Computed values

## SCBO (space group #121)
r²SCAN results
spacing between the uppermost valence band and the next one of like spin: 0.00 eV

## GaMg2AgSe4(001) slab (space group #121), half a plane of Mg termination above 2 Se, from the bulk band edges
r²SCAN+rVV10 results
VBM depth below vacuum: 7.01 eV

## cubic AgCl(110) with a monoclinic Cu2GeSe3(010) overlayer
r²SCAN+rVV10 results
work per unit area to separate the interface into two free surfaces: 0.76 J/m^2
minimum atom–atom distance between film and substrate: 2.42 angstrom
interfacial dipole shift: -0.16 eV

## Cd3ZnSTe3 (space group R3m), neutral Cd-on-Zn antisite, 32-atom cell, from the pure elements
LDA results
remark: doubtful: it includes the strain energy of another functional's geometry
energy of formation: -0.08 eV